Simulation summary

Within r2SCAN+U, HfTi2O5 (space group C2/m) is found to have a unit cell volume (Z = 4) of 390.7 Å³.
Within rev-vdW-DF2, CaBi2Te4 (space group R-3m) is found to have a unit cell volume (hexagonal axes, 21 atoms) of 720.3 Å³.
LiCu7In8S16 (space group I-4) was studied in r2SCANh, where its unit cell volume equals 1366 Å³ and its number of formula units Z equals 2.
Hf4PtPd (space group P4/mmm) was studied in PET-MAD-S 1.6 (machine-learned potential), where its unit cell volume (Z = 1) equals 115.6 Å³.
Sn3S5Se (space group P3m1) was studied in PET-MAD-S 1.6+D3(BJ) (machine-learned potential), where its unit cell volume (9 atoms) equals 210.4 Å³.
Within r²SCAN, V3MoN5 (space group P63mc) is found to have a unit cell volume (Z = 2) of 158.4 Å³ and a volume per atom of 8.800 Å³.
Cd7In2Te10 (space group C2) was studied in HSE06+D3, where its unit cell volume equals 1273 Å³ and its number of atoms in the cell equals 38.
Cu3Sn (space group Pmmn) was studied in GGA-PBE, where its unit cell volume (8 atoms) equals 117.3 Å³.